First-principles data

Within r²SCAN+rVV10, Ru(0001) on La<sub>2</sub>O<sub>3</sub>(0001) (remark: this method failed a lab check: a work of adhesion's change between two substrates) is found to have an ideal work of separation of 1.36 J m-2, a work of adhesion (lesser of the work of separation and twice the metal surface energy) of 1.36 J m-2 and a θ<sub>c</sub> of 126 °.